First-principles data

When olivine MnPO$_4$ is calculated with r2SCANh, the electronic band gap (r2SCANh hybrid meta-GGA) is 2.36 eV and the difference between the direct and fundamental band gaps (r2SCANh) is 0.02 eV.